Computed values

Compound & Space group & Functional & Result \\
\hline
strontium lead oxide SrPbO₂ & P4/mmm & DFT-PBEsol & volume of the conventional unit cell (4 atoms) 68.47 Å³ \\
Ba₄Ge₃S₉Cl₂ & P6₃ & r2SCAN-L & cell volume 1021 Å³; number of atoms in the cell 36 \\
AlGaSb2 & P-4m2 & PET-MAD-S 1.6 (machine-learned potential) & unit-cell volume 117.0 Å³; number of atoms in the cell 4 \\
intermetallic Pd₅Au & C2/m & EAM (force field) & volume of the unit cell (Z = 2) 181.0 Å³ \\
palladium indium fluoride PdInF₅ & C2 & DFT-r2SCAN & unit cell volume (140 atoms) 1989 Å³; volume per atom 14.21 Å³ \\
hafnium nitride HfN & P6₃mc & DFT-PBEsol & unit cell volume 57.47 Å³; number of atoms in the cell 4; volume per atom 14.37 Å³ \\
neptunium manganese boride NpMnB₄ & Cmmm & DFT-r2SCAN & unit cell volume 234.2 Å³; number of atoms in the cell 24 \\
Pt2Si & Pnma & DFT-PBEsol & cell volume V (Z = 4) 173.5 Å³ \\
SnPbLi₂S₂Se₂ & P2 & DFT-r2SCAN & unit cell volume 385.1 Å³; number of atoms in the cell 16 \\
calcium copper manganese germanide CaCuMnGe₂ & I4̄m2 & DFT (LDA) & unit-cell volume 164.9 Å³; number of formula units Z 2; volume per atom 16.49 Å³ \\
sodium indium gallium selenide Na₂InGaSe₄ & I4̄2m & PET-MAD-S 1.6 (machine-learned potential) & unit-cell volume 456.7 Å³; number of formula units Z 2 \\
alpha-SnO & P4/nmm & r2SCAN+U+rVV10 & unit-cell volume (Z = 2) 68.64 Å³ \\